Computed values

compound; space group; method; result
β-silicon carbide; -; r²SCAN with HSE06 band edges; "Fermi-level limit for hole doping measured upward from the top of the valence band -0.60 eV; EC − EF at the n-type dopability limit -2.34 eV"
orthorhombic Ag2SnTe2S; Cmc2_1; r²SCAN+rVV10 with HSE06 band edges; Fermi-level limit for hole doping measured upward from the top of the valence band -0.17 eV